DFT results

Compound; Symmetry; System; Functional; Result; experimental value
α-SrSiO3; C2/c; Cl on O's site, site 8f at 0.22 0.41 0.38, in the growth that favours it most; r²SCAN with HSE06 band edges; "formation energy at the VBM for charge state +1 -1.70 eV; formation energy at the VBM for charge state 0 3.15 eV; formation energy at the VBM for charge state -1 7.30 eV"; -
orthorhombic SrH2; -; -; diffusion Monte Carlo on cohesion (with LDA's fixed nodes); DMC atomization energy per atom 2.77 eV per atom; cohesive energy = 2.69 eV per atom
SrSc4Ni5; P4/mmm; -; r²SCAN; cell volume per atom 17 A^3/atom; -
MgCdHgSe3; P3m1; -; HSE06@PBE; calculated smallest direct gap 1.090 eV; -